DFT results

## CaSnSSe (Pmm2, orthorhombic)
PET-OMAD-S (machine-learned potential) results
volume of the conventional unit cell: 98.37 Å³
number of formula units Z: 1
volume per atom: 24.59 Å³